Fe8Mn3Si5 (Pm-3m) / GGA-PBEsol / current-weighted MFP at room temperature: 1.9 nm / unsigned degree of spin polarization of the electric current: 0.0 %